Computed values

When NiSc$_{2}$SnO$_{6}$ (R3) is calculated with r2SCAN+U, the electron DOS effective mass is 0.54 m_e, the effective density of states in the conduction band at room temperature is 9.8e+18 cm^-3, the energy difference from the first conduction band to the next with the same spin is 0.46 eV, the effective mass of holes is 9.5 m_e, the hole DOS mass m$_{dh}$ is 18 m_e and the N$_{v}$ at room temperature is 1.9e+21 cm^-3. We ran r2SCAN meta-GGA on Na$_{3}$H$_{2}$I (Immm) and found that its electron DOS effective mass is 0.86 m_e, its effective density of states in the conduction band at room temperature is 2e+19 cm^-3, its gap to the next-higher conduction band is 0.83 eV, its effective mass of holes is 2.0 m_e, its hole DOS mass m$_{dh}$ is 2.1 m_e and its N$_{v}$ at room temperature is 7.5e+19 cm^-3. We ran r2SCAN meta-GGA on CaGaSnH (P3m1) and found that its electron DOS effective mass is 0.69 m_e, its effective density of states in the conduction band at room temperature is 1.4e+19 cm^-3, its gap to the next-higher conduction band is 0.64 eV, its effective mass of holes is 0.16 m_e, its hole DOS mass m$_{dh}$ is 0.32 m_e and its N$_{v}$ at room temperature is 4.5e+18 cm^-3. When Na$_{3}$RuH$_{7}$ (P4$_{2}$/mnm) is calculated with r2SCAN meta-GGA, the electron DOS effective mass is 1.5 m_e, the effective density of states in the conduction band at room temperature is 4.6e+19 cm^-3, the gap to the next-higher conduction band is 0.34 eV, the effective mass of holes is 31 m_e, the hole DOS mass m$_{dh}$ is 27 m_e and the N$_{v}$ at room temperature is 3.5e+21 cm^-3.